Calculated properties

Q: What does r2SCAN + spin-orbit coupling give for electrons in M-diniobium pentoxide [I4/mmm, tetragonal]?
A: The absolute Seebeck coefficient S(T = 300 K) at doping level N = 1e+18 cm⁻³ is -422 μV K⁻¹, the absolute Seebeck coefficient S(T = 300 K) at doping level N = 1e+19 cm⁻³ is -230 μV K⁻¹ and the absolute Seebeck coefficient S(T = 300 K) at doping level N = 1e+20 cm⁻³ is -75 μV K⁻¹.

Task: estimate the r2SCAN+U result for Ra$_{2}$YbWO$_{6}$ [Fm$\bar{3}$m, cubic].
Answer: magnetic moment 0.00 μB per atom

Q: What does DFT (r2SCAN) give for BaY$_{2}$SnSe$_{6}$ [P$\bar{6}$2m, hexagonal]?
A: The calculated smallest valence-to-conduction band separation at the same k-point is 0.58 eV.

Q: What does SG4 give for Sr$_{2}$Ag$_{3}$In [Cm, monoclinic]?
A: The calculated VBM–CBM gap is 0.00 eV.

Task: estimate the hybrid DFT (HSE06) result for the Ag 3d5/2 core level of silver metaantimonate [Fd$\bar{3}$m, cubic].
Answer: binding energy relative to the valence band maximum 363.90 eV

Q: What does DFT (LDA) give for a neutral interstitial carbon atom in Ba$_{3}$Rh$_{2}$BiO$_{9}$ [P$\bar{3}$m1, trigonal] (30-atom supercell)?
A: The net μ$_{spin}$ per cell is 2 μB and the max. atomic spin moment m$_{s}$ is 0.629 μB.

Q: What does DFT (r2SCAN) give for the 119Sn Mössbauer spectrum of ZrCuSn [Pnma, orthorhombic]?
A: The tin isomer shift referenced to SnO$_{2}$ or CaSnO$_{3}$ is 1.53 mm/s, the quadrupole splitting ΔE$_{Q}$ of Sn is -0.68 mm/s, the EFG tensor eigenvalue V$_{zz}$ for Sn is 8.17 ×10²¹ V/m² and the EFG asymmetry parameter η at the Sn site is 0.10.

Task: estimate the DFT (r2SCAN) result for Hf2ZrIn [I4/mmm].
Answer: plasma frequency 3.52 eV, RMS Fermi velocity 3.49 ×10⁵ m/s, λ × ρ$_{0}$ 15.3 ×10⁻¹⁶ Ω m², lowest free-carrier plasma energy 2.00 eV, largest intraband plasma frequency 4.07 eV and ρλ along the most favorable axis 11.5 ×10⁻¹⁶ Ω m²